TiRbCsSe2S (C2/m, no. 12) by r2SCAN+rVV10 => principal EFG component Vzz at the Cs site -3.30 ×10²¹ V/m², EFG asymmetry parameter η at the Cs site 0.50, modulus of the cesium nuclear quadrupole coupling e²Qq/h 0.274 MHz, highest zero-field quadrupole resonance frequency of the Cs nuclei 0.057 MHz, principal EFG component Vzz at the Rb site -2.64 ×10²¹ V/m², EFG asymmetry parameter η at the Rb site 0.61
MoTlBr6 (P-1, no. 2) by r2SCAN+U+rVV10 => principal EFG component Vzz at the Tl site -10.3 ×10²¹ V/m², EFG asymmetry parameter η at the Tl site 0.65
U2CaBa3O9 (P-3m1, no. 164) by r2SCAN+U => principal EFG component Vzz at the Ca site -0.068 ×10²¹ V/m², EFG asymmetry parameter η at the Ca site 0.00, modulus of the calcium nuclear quadrupole coupling e²Qq/h 0.067 MHz, highest zero-field quadrupole resonance frequency of the Ca nuclei 0.014 MHz
AlCu3Ca2Si4 (P-4m2, no. 115) by r2SCAN => principal EFG component Vzz at the Ca site 1.51 ×10²¹ V/m², EFG asymmetry parameter η at the Ca site 0.13, modulus of the calcium nuclear quadrupole coupling e²Qq/h 1.49 MHz, highest zero-field quadrupole resonance frequency of the Ca nuclei 0.318 MHz, principal EFG component Vzz at the Al site -1.20 ×10²¹ V/m², EFG asymmetry parameter η at the Al site 0.00
InMgYGe2 (P3m1, no. 156) by r2SCAN => principal EFG component Vzz at the In site -1.50 ×10²¹ V/m², EFG asymmetry parameter η at the In site 0.00, modulus of the indium nuclear quadrupole coupling e²Qq/h 28.0 MHz, highest zero-field quadrupole resonance frequency of the In nuclei 4.67 MHz
AlCo2Hf2 (Cmmm, no. 65) by r2SCAN => principal EFG component Vzz at the Hf site 9.94 ×10²¹ V/m², EFG asymmetry parameter η at the Hf site 0.65, modulus of the hafnium nuclear quadrupole coupling e²Qq/h 810 MHz, highest zero-field quadrupole resonance frequency of the Hf nuclei 166 MHz, principal EFG component Vzz at the Co site 6.98 ×10²¹ V/m², EFG asymmetry parameter η at the Co site 0.43
C14H18N12NiO8 (P-1, no. 2) by r2SCAN+rVV10 => principal EFG component Vzz at the Ni site 2.13 ×10²¹ V/m², EFG asymmetry parameter η at the Ni site 0.23, modulus of the nickel nuclear quadrupole coupling e²Qq/h 8.33 MHz, highest zero-field quadrupole resonance frequency of the Ni nuclei 4.20 MHz
LaLiOTe (P4/nmm, no. 129) by r2SCAN => principal EFG component Vzz at the Te site 2.33 ×10²¹ V/m², EFG asymmetry parameter η at the Te site 0.00
Ga4Nb2La (I4/mmm, no. 139) by r2SCAN => principal EFG component Vzz at the La site 9.44 ×10²¹ V/m², EFG asymmetry parameter η at the La site 0.00, modulus of the lanthanum nuclear quadrupole coupling e²Qq/h 47.0 MHz, highest zero-field quadrupole resonance frequency of the La nuclei 10.1 MHz, principal EFG component Vzz at the Nb site -8.11 ×10²¹ V/m², EFG asymmetry parameter η at the Nb site 0.00
MgS2 (Pa-3, no. 205) by r2SCAN => principal EFG component Vzz at the Mg site 0.192 ×10²¹ V/m², EFG asymmetry parameter η at the Mg site 0.00, modulus of the magnesium nuclear quadrupole coupling e²Qq/h 0.922 MHz, highest zero-field quadrupole resonance frequency of the Mg nuclei 0.277 MHz, principal EFG component Vzz at the S site 26.2 ×10²¹ V/m², EFG asymmetry parameter η at the S site 0.00
SnYBa (P4/nmm, no. 129) by r2SCAN => principal EFG component Vzz at the Sn site 3.16 ×10²¹ V/m², EFG asymmetry parameter η at the Sn site 0.00
MoV4S8 (P63/mmc, no. 194) by r2SCAN => principal EFG component Vzz at the Mo site 0.73 ×10²¹ V/m², EFG asymmetry parameter η at the Mo site 0.76, modulus of the molybdenum nuclear quadrupole coupling e²Qq/h 0.388 MHz, highest zero-field quadrupole resonance frequency of the Mo nuclei 0.107 MHz
Ag2Pd8Fe (C2/m, no. 12) by r2SCAN => principal EFG component Vzz at the Fe site 1.07 ×10²¹ V/m², EFG asymmetry parameter η at the Fe site 0.87, principal EFG component Vzz at the Ag site -0.99 ×10²¹ V/m², EFG asymmetry parameter η at the Ag site 0.35
C17H13BrN4O2S (P-1, no. 2) by r2SCAN+rVV10 => principal EFG component Vzz at the S site 15.7 ×10²¹ V/m², EFG asymmetry parameter η at the S site 0.73, modulus of the sulfur nuclear quadrupole coupling e²Qq/h 26.3 MHz, highest zero-field quadrupole resonance frequency of the S nuclei 14.3 MHz, principal EFG component Vzz at the Br site 71.8 ×10²¹ V/m², EFG asymmetry parameter η at the Br site 0.08
Mg4ZrPt5 (P4/mmm) by r2SCAN => principal EFG component Vzz at the Zr site -4.37 ×10²¹ V/m², EFG asymmetry parameter η at the Zr site 0.00, modulus of the zirconium nuclear quadrupole coupling e²Qq/h 18.6 MHz, highest zero-field quadrupole resonance frequency of the Zr nuclei 5.58 MHz
Ga6CaSe10 (C2, no. 5) by r2SCAN+rVV10 => principal EFG component Vzz at the Ca site -1.65 ×10²¹ V/m², EFG asymmetry parameter η at the Ca site 0.51, modulus of the calcium nuclear quadrupole coupling e²Qq/h 1.63 MHz, highest zero-field quadrupole resonance frequency of the Ca nuclei 0.341 MHz
Ga12Co6Ba (R-3m, no. 166) by r2SCAN => principal EFG component Vzz at the Ba site 3.71 ×10²¹ V/m², EFG asymmetry parameter η at the Ba site 0.00, modulus of the barium nuclear quadrupole coupling e²Qq/h 21.2 MHz, highest zero-field quadrupole resonance frequency of the Ba nuclei 10.6 MHz, principal EFG component Vzz at the Co site -0.65 ×10²¹ V/m², EFG asymmetry parameter η at the Co site 0.64
Co4VZr (F-43m, no. 216) by r2SCAN => principal EFG component Vzz at the Zr site 0.00 ×10²¹ V/m², principal EFG component Vzz at the V site 0.00 ×10²¹ V/m², principal EFG component Vzz at the Co site -3.14 ×10²¹ V/m², EFG asymmetry parameter η at the Co site 0.00, modulus of the cobalt nuclear quadrupole coupling e²Qq/h 31.9 MHz, highest zero-field quadrupole resonance frequency of the Co nuclei 6.83 MHz
CuNi2Fe (I4/mmm, no. 139) by r2SCAN => principal EFG component Vzz at the Fe site -0.68 ×10²¹ V/m², EFG asymmetry parameter η at the Fe site 0.00, principal EFG component Vzz at the Ni site -0.67 ×10²¹ V/m², EFG asymmetry parameter η at the Ni site 0.00, modulus of the nickel nuclear quadrupole coupling e²Qq/h 2.61 MHz, highest zero-field quadrupole resonance frequency of the Ni nuclei 1.31 MHz
Sr2PdSi3 (Fmmm) by r2SCAN => principal EFG component Vzz at the Pd site 14.9 ×10²¹ V/m², EFG asymmetry parameter η at the Pd site 0.02, modulus of the palladium nuclear quadrupole coupling e²Qq/h 237 MHz, highest zero-field quadrupole resonance frequency of the Pd nuclei 71.2 MHz
Sr2CoTaO6 (C2/m) by r2SCAN+U => principal EFG component Vzz at the Sr site -0.011 ×10²¹ V/m², EFG asymmetry parameter η at the Sr site 0.10, modulus of the strontium nuclear quadrupole coupling e²Qq/h 0.084 MHz, highest zero-field quadrupole resonance frequency of the Sr nuclei 0.014 MHz, principal EFG component Vzz at the Co site 0.00 ×10²¹ V/m²
HfZr2Rh5 (Pbam) by r2SCAN => principal EFG component Vzz at the Hf site 9.45 ×10²¹ V/m², EFG asymmetry parameter η at the Hf site 0.46, modulus of the hafnium nuclear quadrupole coupling e²Qq/h 770 MHz, highest zero-field quadrupole resonance frequency of the Hf nuclei 161 MHz, principal EFG component Vzz at the Zr site -1.16 ×10²¹ V/m², EFG asymmetry parameter η at the Zr site 0.70
olivine-type Ca2GeS4 by r2SCAN+rVV10 => principal EFG component Vzz at the Ge site -1.74 ×10²¹ V/m², EFG asymmetry parameter η at the Ge site 0.35, modulus of the germanium nuclear quadrupole coupling e²Qq/h 8.23 MHz, highest zero-field quadrupole resonance frequency of the Ge nuclei 1.36 MHz
Ga6Ag2Mg (P6/mmm, no. 191) by r2SCAN => principal EFG component Vzz at the Mg site -0.26 ×10²¹ V/m², EFG asymmetry parameter η at the Mg site 0.00, modulus of the magnesium nuclear quadrupole coupling e²Qq/h 1.27 MHz, highest zero-field quadrupole resonance frequency of the Mg nuclei 0.382 MHz, principal EFG component Vzz at the Ag site -2.39 ×10²¹ V/m², EFG asymmetry parameter η at the Ag site 0.00
Ga2PtZr2 (P4/mbm, no. 127) by r2SCAN => principal EFG component Vzz at the Zr site -5.69 ×10²¹ V/m², EFG asymmetry parameter η at the Zr site 0.40, modulus of the zirconium nuclear quadrupole coupling e²Qq/h 24.2 MHz, highest zero-field quadrupole resonance frequency of the Zr nuclei 7.05 MHz, principal EFG component Vzz at the Ga site 3.11 ×10²¹ V/m², EFG asymmetry parameter η at the Ga site 0.89
C32H36N8O2Tl2 (P-1, no. 2) by r2SCAN+rVV10 => principal EFG component Vzz at the Tl site -118 ×10²¹ V/m², EFG asymmetry parameter η at the Tl site 0.09, principal EFG component Vzz at the O site 15.6 ×10²¹ V/m², EFG asymmetry parameter η at the O site 0.99, modulus of the oxygen nuclear quadrupole coupling e²Qq/h 9.66 MHz, highest zero-field quadrupole resonance frequency of the O nuclei 2.56 MHz
Ti3NSe3 (P21/m, no. 11) by r2SCAN => principal EFG component Vzz at the N site -1.02 ×10²¹ V/m², EFG asymmetry parameter η at the N site 0.44, modulus of the nitrogen nuclear quadrupole coupling e²Qq/h 0.505 MHz, highest zero-field quadrupole resonance frequency of the N nuclei 0.434 MHz
W2NbSe2S4 (R3m, no. 160) by r2SCAN+rVV10 => principal EFG component Vzz at the Nb site -7.57 ×10²¹ V/m², EFG asymmetry parameter η at the Nb site 0.10, modulus of the niobium nuclear quadrupole coupling e²Qq/h 58.6 MHz, highest zero-field quadrupole resonance frequency of the Nb nuclei 9.75 MHz
InPd4Nb (C2/m, no. 12) by r2SCAN => principal EFG component Vzz at the Nb site -1.73 ×10²¹ V/m², EFG asymmetry parameter η at the Nb site 0.59, modulus of the niobium nuclear quadrupole coupling e²Qq/h 13.4 MHz, highest zero-field quadrupole resonance frequency of the Nb nuclei 2.17 MHz, principal EFG component Vzz at the In site 5.39 ×10²¹ V/m², EFG asymmetry parameter η at the In site 0.57
EuRaSi4N7 (P63mc, no. 186) by r2SCAN => principal EFG component Vzz at the Ra site -0.92 ×10²¹ V/m², EFG asymmetry parameter η at the Ra site 0.72
Ga3Pb3SbSi2O14 (P321, no. 150) by r2SCAN => principal EFG component Vzz at the Sb site -3.35 ×10²¹ V/m², EFG asymmetry parameter η at the Sb site 0.00, modulus of the antimony nuclear quadrupole coupling e²Qq/h 44.0 MHz, highest zero-field quadrupole resonance frequency of the Sb nuclei 13.2 MHz, principal EFG component Vzz at the Si site -2.25 ×10²¹ V/m², EFG asymmetry parameter η at the Si site 0.00
SrCoS2O8 (R-3, no. 148) by r2SCAN+U => principal EFG component Vzz at the Sr site 1.66 ×10²¹ V/m², EFG asymmetry parameter η at the Sr site 0.00, modulus of the strontium nuclear quadrupole coupling e²Qq/h 12.2 MHz, highest zero-field quadrupole resonance frequency of the Sr nuclei 2.04 MHz, principal EFG component Vzz at the Co site 9.25 ×10²¹ V/m², EFG asymmetry parameter η at the Co site 0.00